C9H13N5O6 in No. 2; r²SCAN+rVV10; electron density-of-states effective mass: 5.2 mₑ; effective conduction band density of states (300 K): 2.9e+20 cm^-3; energy of the next conduction band above the lowest one: 0.30 eV; effective mass of holes: 6.7 mₑ; m_dh*: 7.3 mₑ; valence-band effective DOS at 300 K: 5e+20 cm^-3
barium tin sulfide (BaSn3S4) in No. 14; r²SCAN+rVV10; formation enthalpy: -0.97 eV/atom
AuIn2(111) contact to 1L MoSi2N4; r²SCAN+rVV10 with HSE06 band edges (remark: this method failed a lab check: a barrier's change between two contacts, against spectra); n-type SBH: 0.243 eV; p-type SBH: 2.134 eV
GaLaOS2 in No. 57, point defect F_S, Wyckoff 4d, x = 0.34, y = 0.51, z = 0.25; r²SCAN with HSE06 band edges; E(+/-) - E_VBM: 2.17 eV; E_CBM - E(+/-): 0.87 eV
LiPO3 (lithium metaphosphate) in No. 14; DFT (r2SCAN); splitting of the top two valence bands: 0.00 eV
Cu2MgSnS4 (copper magnesium tin sulfide) in No. 82; r²SCAN+rVV10; total magnetic moment per atom: 0.00 μ_B/atom
silver scandium fluoride (AgScF4) in No. 14; r²SCAN shifted to the HSE06 gap; refractive index at 16° from [001] at a wavelength of 589 nm: 1.57; index of refraction along b at a wavelength of 589 nm: 1.58; principal refractive index at 589 nm (26° from a): 1.63
KLaCl4 in P4/mmm; DFT (r2SCAN); shear modulus (VRH average): 14.62 GPa; modulus of elasticity (Hill average): 37.84 GPa; C11: 61.87 GPa; C12: 33.36 GPa; C13: 14.11 GPa
H2NPa in No. 59; DFT (r2SCAN); volume per atom: 10.2 Å^3/atom
platinum tin oxide (Pt2SnO6) in No. 10; hybrid DFT (HSE06); formation enthalpy: -0.84 eV/atom
NiIrB in Fdd2; DFT (r2SCAN); elastic shear modulus: 74.5 GPa; E: 202 GPa; Poisson's ratio: 0.36; crystallographic density D_x: 13 g cm⁻³; bulk modulus of elasticity: 231 GPa; A^U: 1.0
In2TiO5 (indium titanate) in No. 62; DFT (r2SCAN); mean on-site interatomic force constant (IFC) for In: 226 N/m; mean on-site interatomic force constant (IFC) for Ti: 412 N/m; mean on-site interatomic force constant (IFC) for O: 202 N/m
CeCr2IO8 in No. 65; DFT (r2SCAN); Fermi-level density of states g(E_F) in the presence of SOC: 0.16 per eV per atom
lead silver selenide (PbAg2Se2) in No. 139; HSE12s; computed minimum direct energy gap: 0.799 eV; median optical excitation energy: 3.258 eV
ScTiCu4ZnAl in P4/mmm; DFT (r2SCAN); principal EFG component V_zz at the Zn site: -0.75 ×10²¹ V/m²; EFG asymmetry parameter η at the Zn site: 0.00; absolute value of eQV_zz/h at the zinc nucleus: 2.22 MHz; max. NQR freq. (Zn): 0.665 MHz; principal EFG component V_zz at the Al site: 0.29 ×10²¹ V/m²; EFG asymmetry parameter η at the Al site: 0.00
intermetallic Ni2PtAu in No. 47; DFT (r2SCAN); Fermi-level density of states g(E_F) in the presence of SOC: 0.90 per eV per atom
SrSnHgO2I2 in Cm; PBEsol+D3(BJ); hole eff. mass (directional harmonic avg.): 0.875 mₑ
intermetallic LaFeGa2Al4 in No. 123, double counting: fixed, bands: r2scan, kelvin: 600; r²SCAN+DMFT at 600 K with a fixed double counting, paramagnetic; E_g (DMFT, paramagnetic): 0.0 eV; largest long-lived local moment along one axis in paramagnetic DMFT: 0.63 Bohr magnetons; largest DMFT instantaneous on-site magnetic moment (z component): 1.67 Bohr magnetons
Ti4AuTl3 in P4/mmm; DFT-PBEsol; bulk modulus B: 114 GPa
Ca3ThZr2N6 in C2/m; hybrid DFT (HSE06); computed E_g: 1.80 eV
zirconium tantalum oxide (ZrTaO4) in No. 14, (11-1)-oriented surface; DFT (r2SCAN); surface energy per unit area: 0.89 J m-2
amorphous (Ta2O5)0.76(Bi2O3)0.24; r²SCAN+rVV10 (remark: a learned potential made the glass; this method failed its lab check; its conductivities tend to be low); Allen-Feldman thermal conductivity at 300 K: 0.598 W m⁻¹ K⁻¹; coefficient of thermal diffusivity at 300 K: 0.280 mm²/s
cesium copper palladium bromide (Cs2Cu2PdBr6) in No. 12; r²SCAN+rVV10; Bader volume averaged over Cs sites: 36.9 Å3; Bader volume averaged over Cu sites: 15.3 Å3; Bader volume averaged over Pd sites: 20.0 Å3; Bader volume averaged over Br sites: 34.0 Å3
indium zirconium fluoride (InZrF5) in No. 44; r²SCAN+SOC (remark: doubtful); effective mass of electrons: 3.03 mₑ
potassium scandium ruthenium oxide (K2ScRuO6) in No. 38, lattice parameters set to K2TiRuO6 values; hybrid DFT (HSE06) (remark: doubtful: the cells may be in different spin or electronic states, so their differences needn't come from the stated change); average DOS within approximately ±0.2 eV of the Fermi level: 0.230 states/eV per atom; spin polarisation near the Fermi level: -67.77 %; maximum site-projected spin moment: 0.772 Bohr magnetons
BiGa2S4 in P4/nnc, O on S's site, in the growth that favours it most; r²SCAN with HSE06 band edges (remark: further charges may be stable); defect formation energy at the valence band maximum (q = +2): -0.07 eV; defect formation energy at the valence band maximum (q = 0): 0.69 eV
intermetallic Ru5PdGa5Pb in No. 1, dopants far apart; hybrid DFT (HSE06); average DOS within approximately ±0.4 eV of the Fermi level: 0.275 states/eV per atom
Cu2Se2SnTe2Zn in No. 5, electron transport; HSE06 + spin-orbit coupling; Seebeck coefficient at 900 K and a carrier concentration of 1e+18 cm⁻³: -258 μV K⁻¹; Seebeck coefficient at 900 K and a carrier concentration of 1e+19 cm⁻³: -312 μV K⁻¹; Seebeck coefficient at 900 K and a carrier concentration of 1e+20 cm⁻³: -160 μV K⁻¹
lanthanum bismuth copper selenide (La2BiCuSe5) in No. 36; r²SCAN+rVV10; La 5d PDOS per atom integrated over occupied states: 1.8; La 4f PDOS per atom integrated over occupied states: 0.2; centroid of the occupied La 4f PDOS (E_VBM = 0): -1.98 eV; Bi 6s PDOS per atom integrated over occupied states: 1.9; centroid of the occupied Bi 6s PDOS (E_VBM = 0): -10.80 eV; Bi 6p PDOS per atom integrated over occupied states: 2.3
intermetallic SrIrIn2Ga2(001) slab in No. 51, film thickness 14.5 Å; DFT (r2SCAN); mean nearest-neighbour (NN) spacing: 2.721 Å; film thickness (nucleus to nucleus): 12.80 Å; minimum distance between any two atoms: 2.380 Å
strontium gold tin silicide (Sr3Au6Sn2Si) in No. 164; DFT (r2SCAN); principal EFG component V_zz at the Sn site: -12.4 ×10²¹ V/m²; EFG asymmetry parameter η at the Sn site: 0.00; principal EFG component V_zz at the Si site: 1.47 ×10²¹ V/m²; EFG asymmetry parameter η at the Si site: 0.00
yttrium rhodium telluride (Y4RhTe3) in No. 13; r²SCAN+rVV10; mean Bader charge on yttrium atoms: 1.69 e; mean Bader charge on rhodium atoms: -2.49 e; mean Bader charge on tellurium atoms: -1.42 e